Simulation summary

Calculations on ZrSe2 [No. 225] with GFN1-xTB (tight binding) yield a unit cell volume (Z = 4) of 277.8 Å³.